Simulation summary

Within r2SCAN, Zn2SCl2 [I-4m2] is found to have a cell volume (Z = 2) of 230.6 Å³.
Within PBEsol, rhombohedral GaCdSbS [R3m] is found to have a cell volume (hexagonal axes) of 320.1 Å³ and a number of formula units Z of 3.
monoclinic In2Pd4Ti3ZrSb2 [C2] was studied in HSE06, where its cell volume equals 477.2 Å³, its number of formula units Z equals 2 and its volume per atom equals 19.88 Å³.
cubic GaCuIrMg [F-43m] was studied in HSE12s, where its cell volume equals 226.3 Å³ and its number of atoms in the cell equals 16.
Within r2SCAN, tetragonal MnCd2Te3 [I-4m2] is found to have a cell volume of 407.0 Å³ and a number of atoms in the cell of 12.
IrSi [P213] was studied in SevenNet-l3i5 (machine-learned potential), where its cell volume equals 108.0 Å³ and its number of formula units Z equals 4.
rock-salt lead selenide [Fm-3m] was studied in SCAN, where its cell volume (Z = 4) equals 233.0 Å³.
Within EAM (force field), CoCu5Pd3 [Imm2] is found to have a cell volume of 232.2 Å³ and a number of atoms in the cell of 18.